According to r²SCAN, NaTl2SbO6 (space group R3) has a V/N of 13.4 Å3/atom.
At the r²SCAN level, Y2Cu3 (space group Cmcm) shows a V/N of 19.6 Å3/atom.